LiBiO₂ in Ibam was studied in r2SCAN+rVV10, where its average volume of lithium atoms by Bader partitioning equals 3.0 Å³, its average volume of bismuth atoms by Bader partitioning equals 20.7 Å³ and its average volume of oxygen atoms by Bader partitioning equals 16.1 Å³.